Simulation summary

tetragonal Rb2CdZrO4 (I-4, #82) was studied in PBEsol, where its unit-cell volume equals 315.9 Å³, its number of atoms in the cell equals 16 and its volume per atom equals 19.75 Å³.